compound  symmetry  case  experiment  functional  work function [eV]
Fe2Co13  P-1  (-113) surface, ending in Fe2Co13 over Fe2Co13  -  DFT (r2SCAN)  5.05
Ti5Ga3(10-10)  P63/mcm  Ga termination above Ti  -  DFT (r2SCAN)  4.85
Er2Rh3Si(0001)  R-3m  Er termination above 3 Rh  -  DFT (r2SCAN)  2.55
Cu2ZnSnSe4  I-42m  (110) surface, ending in ZnSnSe2 over Cu2Se2  -  DFT (r2SCAN)  5.32
TiPdGe(10-10)  P-62m  TiPdGe termination above Pd  -  DFT (r2SCAN)  4.39
V2NiRh3(110)  Cmmm  Ni termination above Rh  -  DFT (r2SCAN)  4.48
Ta2GaC(0001)  R3m  Ta termination above C  -  DFT (r2SCAN)  5.08
TbCo4B(10-11)  P6/mmm  a half-occupied layer of Tb termination above Co  -  DFT (r2SCAN)  3.78
ErCuIn(10-10)  P-62m  ErCuIn termination above In  -  DFT (r2SCAN)  4.05
V4Au2CN(10-10)  P-3m1  12.6 Å thick  -  hybrid DFT (HSE06)  3.61
TaNiGa(10-10)  P-62m  5.4 Å thick  -  hybrid DFT (HSE06)  4.24
MgV4S8(001)  F-43m  4.9 Å thick  -  DFT (LDA)  5.40
Nb3Mo2Ge3C(0001)  P63/mcm  -  -  DFT (r2SCAN)  4.20
TbRuB2  Pnma  (100) surface, ending in Ru over 2 B  -  DFT (r2SCAN)  4.04
SrRh3Sb2(11-3)  C2/m  -  -  DFT (r2SCAN)  3.96
1T-lithium vanadium disulfide(10-11)  -  S termination above V  -  DFT (r2SCAN)  5.64
ThFe5  P6/mmm  (21-31) surface  -  DFT (r2SCAN)  3.70
Ca4InO5(110)  I4/m  a half-occupied layer of InO termination above CaO  -  DFT (r2SCAN)  3.35
HfPo(001)  Fm-3m  8.9 Å thick  -  r²SCAN+SOC  3.38
vanadium disilicide (VSi2)  Ccce  (101) surface plane  VSi2 (P6222): work function 3.2 eV (298 K)  DFT (r2SCAN)  4.70
cubic perovskite strontium ferrate(IV)  -  (100) surface plane, SrO termination above FeO2  -  DFT (r2SCAN)  2.74
FeCr2Te4(20-1)  C2/m  Te termination above Cr  -  DFT (r2SCAN)  4.76
disilicon tritelluride (Si2Te3)  P-31m  two-dimensional crystal, 3-layer-thick film  -  MS-PBEl  4.53
Sr4Cu2Fe3O8Se2(101)  I4/mmm  2 Cu termination above 2 Se  -  DFT (r2SCAN)  5.77